Computed values

Crystal & Case & Method & Remark & Carrier thermal conductivity at room temperature according to the Wiedemann–Franz law [W m⁻¹ K⁻¹] & Lattice contribution to the thermal conductivity parallel to a [W m⁻¹ K⁻¹] & Lattice contribution to the b-axis thermal conductivity [W m⁻¹ K⁻¹] & Lattice thermal conductivity along the c axis [W m⁻¹ K⁻¹] \\
\hline
D019 Ti$_3$Al & at 300 K & r²SCAN & metallic, and in good metals electrons carry most of the heat; the lattice part leaves out scattering by electrons, so may be too high & 14 & 14 & 14 & 23 \\